Calculated properties

r2SCAN gives La2Cu4Ge3Si (P-4m2) a La 5d contribution to N(EF) in states per eV per La atom of 0.43, a La 4f contribution to N(EF) in states per eV per La atom of 0.088, a Cu 3d contribution to N(EF) in states per eV per Cu atom of 0.14, a Ge 4s contribution to N(EF) in states per eV per Ge atom of 0.033, a Ge 4p contribution to N(EF) in states per eV per Ge atom of 0.39 and a Si 3p contribution to N(EF) in states per eV per Si atom of 0.30. HSE06 predicts that elpasolite Cs₂ErF₆Na (remark: 4f levels left out) has a calculated direct band gap of 9.31 eV. r2SCAN predicts that O₈P₂RbSb (#147) has an electron effective mass for density of states calculations of 1.1 m0, a 300 K effective density of conduction-band states NC of 2.7e+19 per cm³, a spacing of the two lowest CBs of 3.15 eV, a hole effective mass of 3.7 m0, a hole density-of-states effective mass of 5.9 m0 and a valence-band effective DOS at 300 K of 3.6e+20 per cm³. r2SCAN+rVV10 predicts that PuSe2Br2 (P-1) has a conduction-band effective mass along a of 23 m0. r2SCAN gives Ba₄InZn₃ (#139) a magnitude of CQ(In) of 13.5 MHz and a highest pure quadrupole resonance frequency of indium of 2.26 MHz. PBEsol+DMFT predicts that LaNi2As2 (I4/mmm) (-0.75% biaxial strain in the (001) plane) has a maximum PM-phase persistent d-shell moment of 0.051 μ_B, a largest equal-time local magnetic moment of any d shell of 0.979 μ_B and a quasiparticle mass enhancement of 1.192. r2SCAN+rVV10 predicts that amorphous Ta-W-O (cation ratio Ta:W = 72:28) (remark: a learned potential made the glass) has a harmonic cV at 100 K of 0.132 J/(g K), a harmonic cV at 150 K of 0.191 J/(g K), a harmonic cV at 200 K of 0.236 J/(g K), a harmonic cV at 250 K of 0.270 J/(g K), a harmonic cV at 300 K of 0.297 J/(g K) and a harmonic cV at 400 K of 0.332 J/(g K). r2SCAN predicts that AuLaSn (#186) (biaxial ε∥ = -1%, (0001) plane) has a strain perpendicular to the (0001) plane of 1.668 %. r2SCAN gives CuFe₃Sb₁₂ (#148) a Fe 3d PDOS per atom integrated over occupied states of 7.1, a centre of gravity of the occupied Fe 3d states with respect to the Fermi energy of -1.48 eV, a Cu 3d PDOS per atom integrated over occupied states of 9.6, a centre of gravity of the occupied Cu 3d states with respect to the Fermi energy of -3.87 eV, a Sb 5s PDOS per atom integrated over occupied states of 1.7 and a centre of gravity of the occupied Sb 5s states with respect to the Fermi energy of -9.21 eV. r2SCAN gives AlCrO₈Pt₂ (#71) a magnitude of CQ(Cr) of 23.8 MHz and a highest pure quadrupole resonance frequency of chromium of 12.1 MHz. r2SCAN+rVV10 gives GaLaO₃ (#54) a total magnetic moment per atom of 0.0 μB/atom. r2SCAN predicts that a random substitutional alloy of BaNb₀.₇₅Ti₀.₂₅O₃ (#221) has an alloy formation energy relative to the end members of -13.0 meV atom⁻¹, a solid-solution interaction parameter W of -0.346 eV per shared site, a net spin moment ms of 0.01 μB/atom, a density of 6.55 g/cm^3 and a deviation from Vegard's law, (V − V_Vegard)/V_Vegard of 0.1 %. LDA predicts that HfS₄Ti (#74) has a calculated VBM–CBM gap of 0.0 eV. r2SCAN+rVV10 with HSE06 band edges predicts that Re replacing Mo (Re(Mo)) in MoS₄W (#164) has a donor level (+1/0) above Ev of 0.89 eV, a donor level (+1/0) below Ec of 0.45 eV, an acceptor level (0/-1) above Ev of 1.33 eV and an acceptor level (0/-1) below Ec of 0.01 eV. r2SCAN+U+rVV10 gives I₆Mn₂V (#12) a CBM effective mass of 1.40 m0. r2SCAN+rVV10 predicts that As₃OSr₆ (#36) has a closest Sr–O contact distance of 2.36 Å and a closest Sr–As contact distance of 3.07 Å. r2SCAN gives GdO₈RbTe₂ (#15) an atomic volume of 14 A^3/atom. HSE06 predicts that a (101) slab of AgGaSeTe (#24) (Ag-terminated, with Se beneath, from the bulk band edges) has a surface IP of 5.6 eV. r2SCAN+rVV10 gives Pb3PoS2 (R-3m) an atomic volume of 30 A^3/atom. r2SCAN + spin-orbit coupling predicts that La4Te3S4 (C2/m) has an intrinsic Seebeck coefficient along the direction of highest electrical conductivity at 900 K of -1016 uV/K. r2SCAN+rVV10 gives r-BS an atomic volume of 14 A^3/atom. r2SCAN+rVV10 gives AsBrHgS₂ (#11) a formation energy per atom of -0.3 eV per atom. r2SCAN+rVV10 predicts that Ba₂RhZn (#194) has a mean Ba Bader volume of 42.4 Å3, a mean Rh Bader volume of 30.4 Å3 and a mean Zn Bader volume of 20.6 Å3. SevenNet-0 (machine-learned potential) gives Au₂LaO₆Sc (#10) a lowest optical phonon frequency at Γ (imaginary shown as negative) of 49.08 cm-1.